DFT results

Within r2SCAN, MoMnB2 (molybdenum manganese boride) (Amm2) is found to have a cell volume V (8 atoms) of 76.56 Å³ and a volume per atom of 9.570 Å³.

Within r²SCAN+U, HoCr2O5 (holmium chromium oxide) (P-1) is found to have a cell volume V of 177.4 Å³, a number of atoms in the cell of 16 and a volume per atom of 11.09 Å³.

Within EAM (force field), MoNi3 intermetallic (P6_3/mmc) is found to have a cell volume V of 95.21 Å³, a number of atoms in the cell of 8 and a volume per atom of 11.90 Å³.

Zr3Co2Au intermetallic (P4/mmm) was studied in EAM (force field), where its cell volume V equals 107.3 Å³, its number of formula units Z equals 1 and its volume per atom equals 17.88 Å³.

Within WC, BaAuMg2Si (I4mm) is found to have a cell volume V (Z = 2) of 239.7 Å³.

ZnSnO2 (P4mm) was studied in LDA, where its cell volume V (4 atoms) equals 63.09 Å³ and its volume per atom equals 15.77 Å³.

Within AM05, Au5In (R32) is found to have a cell volume V (hexagonal axes, 18 atoms) of 321.7 Å³ and a volume per atom of 17.87 Å³.

Within r2SCAN, NaCe5S8 (I-4) is found to have a cell volume V of 648.2 Å³ and a number of atoms in the cell of 28.

Within PBEsol, NbMnGa (I4mm) is found to have a cell volume V of 84.29 Å³ and a number of atoms in the cell of 6.

Within r²SCAN+rVV10, MgAl2Se4 (magnesium aluminum selenide) (Pnma) is found to have a cell volume V of 624.1 Å³ and a number of formula units Z of 4.

LiScB2O5 (P-1) was studied in HSE06, where its cell volume V equals 188.8 Å³, its number of atoms in the cell equals 18 and its volume per atom equals 10.49 Å³.

CuZnInSb2 (Pmmm) was studied in PBE, where its cell volume V equals 118.3 Å³ and its number of atoms in the cell equals 5.

Within PBE, C15 ZrV2 is found to have a cell volume V of 398.2 Å³ and a number of atoms in the cell of 24.

Within HSE06, CdZn19Sn20N40 (P-4) is found to have a cell volume V of 1081 Å³ and a number of atoms in the cell of 80.

Within r2SCAN, Th3IrAl5 intermetallic (P-62m) is found to have a cell volume V of 199.3 Å³ and a number of formula units Z of 1.

In3AlN4 (indium aluminum nitride) (Pmc2_1) was studied in MACE-MPA-0 (machine-learned potential), where its cell volume V equals 232.8 Å³, its number of formula units Z equals 2 and its volume per atom equals 14.55 Å³.